DFT results

- Ba11CdTe4O24 (I41/a, #88), temperature: 300: r2SCAN+rVV10 phonon thermal conductivity along the c axis at 300 K from r2SCAN Boltzmann transport calculations 1.06 W/m-K
- Cu3TaTe4 (P-43m, #215), temperature: 300: r2SCAN+rVV10 phonon thermal conductivity along the c axis at 300 K from r2SCAN Boltzmann transport calculations 5.04 W/m-K
- MgGeP2 (P-4m2, #115), temperature: 300: r2SCAN phonon thermal conductivity along the c axis at 300 K from r2SCAN Boltzmann transport calculations 22.56 W/m-K
- CuCd2AlS4 (I-4, #82), temperature: 300: r2SCAN phonon thermal conductivity along the c axis at 300 K from r2SCAN Boltzmann transport calculations 4.93 W/m-K